| Formula | Functional | Remark | Cahill-Pohl minimum thermal conductivity at 300 K [W/(m K)] | Cahill-Pohl minimum thermal conductivity at high temperature [W/(m K)] | Longitudinal speed of sound [km/s] | Transverse speed of sound [km/s] |
|---|---|---|---|---|---|---|
| glassy Si-Zr-O-N (cation ratio Si:Zr = 88:12, N/(N+O) = 0.83) | r2SCAN+rVV10 | a learned potential made the glass | 1.5 | 2.0 | 8.75 | 4.92 |